DFT results

* Hf6PtBi2 (space group P-62m): DFT-r2SCAN shear modulus G 62 GPa, elastic modulus 160 GPa